{"formula": "ZnNi₃S₄", "sg": "#215", "xc": "PBEsol+DMFT", "γ [mJ/(mol K²)]": 22.480}
{"formula": "Ru₂Ge", "sg": "#194", "xc": "PBEsol+DMFT", "γ [mJ/(mol K²)]": 17.697}
{"formula": "PdPtTe₂", "sg": "#12", "xc": "PBEsol+DMFT", "γ [mJ/(mol K²)]": 4.544}
{"formula": "ZrMo₂SiC₄", "sg": "#156", "case": "biaxial ε_∥ = -0.5%, (11-20) plane", "xc": "PBEsol+DMFT", "γ [mJ/(mol K²)]": 6.608}